Compound & Symmetry & System & Theory & Remark & Result & observed \\
\hline
C10H4O9Sr2 & C2/c & - & r²SCAN+rVV10 shifted to the HSE06 gap & - & RI (long-wavelength limit) 1.80; electronic part of the relative permittivity (εel) 3.22; refractive index at 589 nm 1.84; static electronic birefringence 0.257; refractive-index anisotropy at 589 nm 0.298; Abbe number 24 & - \\
Sc₃CoAl₄ & Im3̄m & - & PBEsol+SOC & doubtful: it includes the strain energy of another functional's geometry & ΔH_mix relative to ScAl (Pm3̄m) and CoAl (Pm3̄m) 255.1 meV/atom & - \\
Fr₂LiPuBr₆ & Fm3̄m & - & HSE06 & - & theoretical band gap Eg 3.36 eV & - \\
PdBe₂ & I4/mmm & spin-orbit: if heavy & r²SCAN with the coupling to phonons & - & Sommerfeld coefficient γ (r2SCAN, SOC-corrected where applicable) 3.36 mJ/(mol K²) & - \\
ordered Sc₄Pt₂CuZn₀.₅Cd₀.₅ & P2/m & -0.8% biaxial strain in the (001) plane & r2SCAN & - & volume 17.8 A^3/atom & - \\
PtNi₇ & P6̄m2 & - & SevenNet-l3i5 (machine-learned potential) & - & volume 11.5 A^3/atom & - \\
Sc₄GaC₂Sb & P6̄m2 & V(C)×, 32-atom cell, from the pure elements & PET-OMAD-S (machine-learned potential) & - & formation energy 1.54 eV & - \\
MnGa₂O₄ & I4̄ & - & r²SCAN+U & - & highest spin moment in any atom-centred sphere 4.11 μ_B & MnGa2O4 (cubic, Fd-3m): ordered moment = 3.6 μB (for Mn, 4.2 K) \\
Sn–Ga–Ge–O glass (20.1 at.% Sn, 12 at.% Ga, 3.2 at.% Ge and 64.7 at.% O) & - & - & r²SCAN+rVV10 & a learned potential made the glass & mass density 6.093 g cm⁻³; modulus of elasticity 119.592 GPa; average cation coordination 5.493; average bond length d_avg 2.006 Å; ΔEf -1.809 eV per atom & - \\
NaBaCoH6 & F-43m & - & r2SCAN & - & volume 12.0 A^3/atom & - \\
W₂GeAs₃ & P4̄m2 & - & r2SCAN & - & volume 16.9 A^3/atom & - \\
Au8InSb2 & P-1 & - & r2SCAN & - & main component Vzz of the EFG tensor at In -14.8 ×10²¹ V/m²; quadrupole asymmetry parameter for indium 0.92; In quadrupolar coupling magnitude 276 MHz; highest pure quadrupole resonance frequency of indium 42.6 MHz; main component Vzz of the EFG tensor at Sb -7.22 ×10²¹ V/m²; quadrupole asymmetry parameter for antimony 0.30 & - \\